Calculated properties

r2SCAN+U gives orthorhombic F6MnTc (Pmn21, no. 31) a conventional cell volume of 456.6 Å³ and a number of formula units Z of 4.

SevenNet-l3i5 (machine-learned potential) predicts that TiVW2 (P4/mmm) has a cell volume of 61.97 Å³, a number of formula units Z of 1 and a volume per atom of 15.49 Å³.

SevenNet-0 (machine-learned potential) gives Cd3F2BrCl3 (Fmm2) a unit cell volume of 1051 Å³ and a number of atoms in the cell of 36.

r²SCAN gives hexagonal N36Zr35 (P-6m2, no. 187) a unit cell volume of 867.6 Å³ and a number of formula units Z of 1.

r2SCAN+rVV10 gives InTa2WSe6 (P-6) a unit cell volume of 244.5 Å³, a number of atoms in the cell of 10 and a volume per atom of 24.45 Å³.

r²SCAN predicts that rhombohedral Cr3Mg2NiS8 (R-3m, no. 166) has a unit cell volume (hexagonal axes, Z = 3) of 775.7 Å³.

r²SCAN predicts that trigonal AgBr6Cu (P312, no. 149) has a volume of the unit cell of 204.6 Å³, a number of atoms in the cell of 8 and a volume per atom of 25.57 Å³.

MACE-MPA-0+D3(BJ) (machine-learned potential) predicts that HZO (R-3m, no. 166) has a unit cell volume (hexagonal axes) of 197.8 Å³ and a number of atoms in the cell of 18.

LDA predicts that trigonal SeSnTe3W (P3m1, no. 156) has a unit cell volume of 156.6 Å³ and a number of formula units Z of 1.

r2SCAN+rVV10 predicts that trigonal AsCsP2Th2 (P-3m1, no. 164) has a volume of the conventional unit cell of 188.1 Å³ and a number of formula units Z of 1.

PBEsol predicts that GeSi7 (R-3m) has a unit cell volume (hexagonal axes) of 978.0 Å³, a number of formula units Z of 6 and a volume per atom of 20.37 Å³.

HISS gives cubic AlRh2Zn (Fm-3m, no. 225) a unit cell volume (16 atoms) of 208.6 Å³.

r²SCAN gives orthorhombic CaIr5P2 (Immm, no. 71) a unit cell volume of 247.8 Å³, a number of formula units Z of 2 and a volume per atom of 15.49 Å³.

r2SCAN+rVV10 predicts that Bi2Te3 (Fmm2) has a volume of the unit cell (20 atoms) of 717.4 Å³.

r²SCAN predicts that Zn3InAlSe6 (R3) has a unit cell volume (hexagonal axes) of 817.9 Å³ and a number of atoms in the cell of 33.

r²SCAN predicts that wurtzite indium antimonide has a unit cell volume of 140.9 Å³, a number of atoms in the cell of 4 and a volume per atom of 35.23 Å³.